formula, space group, case, method, remark, result
wolframite-type indium vanadate, P2/c, (001)-plane biaxial strain: +3%, r2SCAN meta-GGA, -, lowest q = 0 optical phonon frequency ν_opt (minus sign if imaginary) 79.30 cm⁻¹; mean electronic dielectric constant ε_∞ 6.059; n_∞ (orientational average) 2.461
CuCd2InSe4, Cm, +2% biaxial strain in the (010) plane, GGA-PBEsol, -, lowest q = 0 optical phonon frequency ν_opt (minus sign if imaginary) 37.53 cm⁻¹
Fe5Pt, Cmmm, -, EAM (force field), -, lowest q = 0 optical phonon frequency ν_opt (minus sign if imaginary) 107.4 cm⁻¹
AgIn3As2Se2, P-4m2, -, r2SCAN meta-GGA, -, "lowest q = 0 optical phonon frequency ν_opt (minus sign if imaginary) 29.29 cm⁻¹; lattice thermal conductivity at 300 K, averaged over x, y and z 2.274 W m-1 K-1; in-plane (⊥ c) lattice thermal conductivity at 300 K 2.764 W m-1 K-1; κ_l,avg (300 K, no isotope scattering) 2.280 W m-1 K-1"
MoVSe4, P-6m2, -, rVV10, -, lowest q = 0 optical phonon frequency ν_opt (minus sign if imaginary) 23.01 cm⁻¹
LaPdP, I4_1md, -, PET-OMat-S (machine-learned potential), -, lowest q = 0 optical phonon frequency ν_opt (minus sign if imaginary) 73.19 cm⁻¹
ordered Ba0.5Ca0.5Mg, P4/mmm, same cell size and shape as BaSrMg2, r2SCAN meta-GGA, -, lowest q = 0 optical phonon frequency ν_opt (minus sign if imaginary) 27.28 cm⁻¹
MgMnO3 ilmenite, -, -, SevenNet-l3i5 (machine-learned potential), not the ground state, lowest q = 0 optical phonon frequency ν_opt (minus sign if imaginary) 224.4 cm⁻¹